Computed values

r2SCAN gives AlCuRhMg<sub>3</sub>Y<sub>3</sub> (space group P-6) a V<sub>zz</sub> at the Rh nucleus of 12.3 ×10²¹ V/m², an electric field gradient asymmetry η at the rhodium nucleus of 0.00, a V<sub>zz</sub> at the Cu nucleus of 2.11 ×10²¹ V/m², an electric field gradient asymmetry η at the copper nucleus of 0.00, a Cu NQCC (absolute value) of 11.2 MHz and a max. NQR freq. (Cu) of 5.60 MHz.
r2SCAN predicts that the 119Sn Mössbauer spectrum of La3PdPt2Sn3 (space group P-62m) has a Sn isomer shift δ (vs. CaSnO<sub>3</sub> or SnO<sub>2</sub>) of 1.88 mm/s, a ΔE<sub>Q</sub>(Sn) of -0.81 mm/s, a V<sub>zz</sub> at the Sn nucleus of 9.50 ×10²¹ V/m² and an electric field gradient asymmetry η at the tin nucleus of 0.44.
HSE06 predicts that Ga<sub>2</sub>RaGeS<sub>6</sub> (space group P1) has a calculated min. direct gap of 3.82 eV, a calculated band gap including spin-orbit coupling of 3.79 eV and a calculated minimum direct band gap with spin-orbit coupling of 3.79 eV.
r²SCAN+rVV10 gives HgC2NH8Br3 (space group P21/m) a CBM effective mass of 1.00 m₀.
r2SCAN predicts that intermetallic V<sub>6</sub>AuAl<sub>5</sub> (space group Immm) has an average QTAIM atomic volume of V of 13.4 Å3, an average QTAIM atomic volume of Au of 26.2 Å3 and an average QTAIM atomic volume of Al of 14.1 Å3.
r2SCAN predicts that Nb<sub>5</sub>B<sub>6</sub> (niobium boride) (space group Cmmm) has an elastic tensor component C<sub>44</sub> of 233 GPa, an elastic tensor component C<sub>55</sub> of 251 GPa and an elastic tensor component C<sub>66</sub> of 203 GPa.
r2SCAN predicts that PbHg<sub>3</sub>Ti<sub>4</sub>O<sub>12</sub> (lead mercury titanium oxide) (space group Im-3) has a net magnetic moment μ of 0.00 μ_B/atom.
r²SCAN+rVV10 predicts that C<sub>16</sub>H<sub>8</sub>Cl<sub>2</sub>Cu<sub>2</sub>N<sub>4</sub>O<sub>2</sub> (space group P-1) has an effective electron mass m*<sub>e</sub> (∥ [110]) of 5.1 m₀, a m<sub>e</sub>* (22° from a*) of 8.3 m₀ and a m<sub>e</sub>* at 3° from the ab-plane normal of 32 m₀.
r2SCAN predicts that CeCuInS<sub>3</sub> (cerium copper indium sulfide) (space group Cmcm) has an In NQCC (absolute value) of 33.8 MHz and a max. NQR freq. (In) of 5.63 MHz.
r2SCAN predicts that intermetallic Ga<sub>2</sub>Al<sub>2</sub>Sn (space group I4/mmm) has a density of states at the Fermi level of 0.31 per eV per atom.
N12-SX gives ordered In<sub>0.25</sub>Al<sub>0.75</sub>S (space group P6<sub>3</sub>mc) ((0001) in-plane biaxial strain of +3%, no out-of-plane cell relaxation) a calculated E<sub>g</sub>^dir of 2.855 eV.
r²SCAN + SOC predicts that Rb4Au2BrCl (space group P2/m) has a spin splitting of the valence band of 0.00 meV, a k-linear spin-splitting coefficient of the valence band of 0.00 eV Å, a magnitude of the conduction-band spin splitting of 0.00 meV and a coefficient α of the linear-in-k spin splitting in the conduction band of 0.00 eV Å.
r2SCAN predicts that zeta′-SnAu<sub>5</sub> has an interband part of Im ε(ω) at a photon energy of 3 eV of 8.5 and an interband part of Im ε(ω) at a photon energy of 5 eV of 5.4.
r²SCAN+rVV10 gives Im-3m Cr(100) on I-42m Cu2HgSiTe4(001) a shortest interatomic distance across the interface of 2.62 angstrom and an interfacial dipole shift of -1.10 eV.
r2SCAN predicts that Na2Cr2TiS6 (space group C2/m) (at 600 K) has a phonon frequency below which 50% of the heat is carried for a grain size of 100 nm of 76 cm^-1 and a phonon frequency below which 90% of the heat is carried for a grain size of 100 nm of 205 cm^-1.
r2SCAN predicts that BaP<sub>10</sub> (barium phosphide) (space group Cmc2<sub>1</sub>) (T = 300 K) has a median group speed of heat-carrying modes in the direction of poorest heat conduction of 1.5 km/s and a median relaxation time of heat-carrying phonons along the lowest-κ direction of 15 ps.